Computed values

AuLu on amorphous Al2O3
functional: r2SCAN
remark: a learned potential made the glass; this method failed a lab check: effective work function on HfO₂
effective metal work function: 3.42 eV

largely disordered Zr₃La gate electrode on a-HfO₂, interfacial oxygen 7 nm⁻²
functional: r2SCAN
remark: a learned potential made the glass; this method failed its lab check
effective metal work function: 3.412 eV